Computed values

NaW2O6F (Cc) was studied in r2SCAN, of the electrons alone, at long wavelengths, where its refractive index n equals 2.169 and its birefringence Δn equals 0.077. Within GGA-PBEsol, zinc-blende GaP (F-43m) (at 1 GPa) is found to have a conduction-band effective mass of 0.32 m_0. Measurements on GaP (F-43m) at ambient pressure find an electron mass of 0.34 m_e (300 K, optical). Within rigid-ion Morse (force field), α-LiAlO2 (R-3m) (-4.5% uniaxial strain along [0001], other dimensions held) is found to have a lowest zone-center optical phonon frequency (negative if imaginary) of 355.7 1/cm. Within r2SCAN+U, CaCoMnO5 (P-1) is found to have a cell volume per atom of 11.4 Å3/atom. Within GGA-PBE, Cs5GdS4 (R3) is found to have a maximum on-site magnetic moment of 6.90 μ_B, a magnetic polarization J of 0.15 T and an energy gain of the FM state over the most stable alternative spin configuration of 0.0 meV per magnetic atom. Within r2SCAN+rVV10, SrBiS2Br (Pnma) is found to have a formation enthalpy of -1.44 eV atom⁻¹. Within GGA-PBE, the (112) surface of CsNi2S2 (I4/mmm) is found to have a surface energy of 0.20 J m-2. Within HSE06, of the electrons alone, at long wavelengths, Hf2Au2GaAl (P-4m2) is found to have a birefringence Δn of 0.009 and a refractive index n of 4.150. K3CuO2 (Ibam) was studied in r2SCAN+rVV10, where its ρ equals 3.06 g cm⁻³, its decomposition energy ΔEd (compound minus competing phases) equals 86 meV atom⁻¹ and its cohesion energy equals 3.23 eV atom⁻¹. Within r²SCAN, Ta3NbOs4Ga2 (R-3m) is found to have a ρ of 16.47 g cm⁻³, a cohesion energy of 7.20 eV atom⁻¹ and an electronic DOS g(EF) of 0.36 per eV per atom. Within r2SCAN+rVV10, ZrHg3Cd5 (Fmm2) is found to have a ρ of 10.83 g cm⁻³, a decomposition energy ΔEd (compound minus competing phases) of 59 meV atom⁻¹, a cohesion energy of 1.68 eV atom⁻¹ and an electronic DOS g(EF) of 0.37 per eV per atom. Within r2SCAN+rVV10, Tl3As2Cl9 (P-1) (spin polarization neglected) is found to have a cell volume per atom of 28.8 Å3/atom. MgZr (Pm-3m) was studied in r²SCAN, where its cell volume per atom equals 21.8 Å3/atom. Within r2SCAN+rVV10, an atomically thin sheet of rhombohedral boron nitride (1-layer) is found to have a cleavage energy Ecl of 0.35 J m-2. Y2C (yttrium hypocarbide) (R-3m) (under biaxial strain of +1.5% in the (0001) plane) was studied in GGA-PBEsol, where its length of lattice vector a equals 3.615 angstrom, its lattice constant c equals 18.16 angstrom, its ρ equals 4.601 g cm⁻³, its mean nearest-neighbor separation equals 2.473 angstrom, its shortest Y–X distance (X in the first shell) equals 2.473 angstrom and its maximum first-shell bond length around yttrium equals 2.473 angstrom. Experiment gives unstrained Y2C (anti-CdCl2 type, R-3m) a = 3.617, c = 17.96 Å. Within PBEsol0, MgZn5O6 (P-3m1) (-1% uniaxial strain along [11-20]) is found to have a calculated minimum direct band gap of 3.457 eV. Within r2SCAN+rVV10, Li2C6I (R3m) is found to have a cell volume per atom of 12.7 Å3/atom. Within GGA-PBE, CsHg5Cl11 (C2/m) is found to have a formation enthalpy of -0.84 eV atom⁻¹. ScAgBe4 (P-6m2) was studied in r²SCAN, where its ρ equals 4.23 g cm⁻³, its cohesion energy equals 3.74 eV atom⁻¹ and its electronic DOS g(EF) equals 0.323 per eV per atom. Ga2AsN (P-4m2) was studied in GGA-PBE, where its cell volume per atom equals 17.3 Å3/atom. HfTaVC2 (R3m) was studied in SevenNet-0 (machine-learned potential) (remark: without LO-TO splitting), where its highest optical phonon frequency at Γ equals 671 1/cm. Within r²SCAN, Cs2Li2ZrTe4 (C2/m) is found to have a static dielectric constant ε0 of 31.8. 2H-LiNbSe2 was studied in vdW-DF-cx, where its ρ equals 5.99 g cm⁻³. KCo2AsTe (I4mm) was studied in r²SCAN, where its ρ equals 5.46 g cm⁻³, its decomposition energy ΔEd (compound minus competing phases) equals 188 meV atom⁻¹, its cohesion energy equals 3.39 eV atom⁻¹ and its electronic DOS g(EF) equals 0.65 per eV per atom. Within GGA-PBEsol, ScInAl2N4 (P4mm) is found to have a VRH shear modulus G of 144.4 GPa, an E_Hill of 351.8 GPa, a C11 of 431.0 GPa, a C12 of 60.83 GPa and a C13 of 134.9 GPa. Nd2FeAlO6 (P21/c) was studied in r2SCAN+U (remark: 4f moments left out), where its maximum on-site magnetic moment equals 3.92 μ_B and its energy gain of the FM state over the most stable alternative spin configuration equals -180 meV per magnetic atom. NbSF2 (P4/mmm) was studied in GGA-PBEsol, where its DOS near EF (about ±0.2 eV) equals 0.458 states/eV per atom, its average Fermi velocity equals 5.036 10⁵ m/s, its VRH shear modulus G equals 46.02 GPa, its E_Hill equals 121.2 GPa, its C11 equals 260.3 GPa and its C12 equals 18.08 GPa. Within PBEsol, harmonic, LuCuSn (P63mc) is found to have a PBEsol frequency of the lowest zone-center optical mode (imaginary given as negative) of 93 1/cm, a GGA-PBEsol frequency of the top Gamma-point phonon excluding the LO shift of 196 1/cm, a minimum phonon wavenumber over wave vectors that double the unit cell (DFT-PBEsol, negative when imaginary) of 59 1/cm, a most negative phonon frequency (PBEsol, 0 if no imaginary modes) of 0 1/cm, an ω_max (PBEsol phonons) of 200 1/cm and an average phonon wavenumber in GGA-PBEsol of 128 1/cm. Within at 0 K, PBEsol, LaBi3O4S2 (Amm2) is found to have a largest linear electro-optic coefficient at constant strain of 6.59 pm/V, a maximum clamped electro-optic figure of merit n³r of 181.7 pm/V and a maximum clamped n³r/ε (ε along the applied field) of 2.67 pm/V. Hf(Ta) in TaNbN2 (Imm2) (1 of 9 replaced) was studied in GGA-PBE (remark: doubtful), where its substitution energy equals -0.39 eV. Within r2SCAN+D4, averaged at 300 K, WMo2Se2S4 (P3m1) is found to have an average hole effective mass of 0.80 m_0. Within r²SCAN, Li3CrO4 (lithium chromate(V)) (Pmn21) is found to have a ρ of 2.74 g cm⁻³, a decomposition energy ΔEd (compound minus competing phases) of -41 meV atom⁻¹ and a cohesion energy of 4.65 eV atom⁻¹.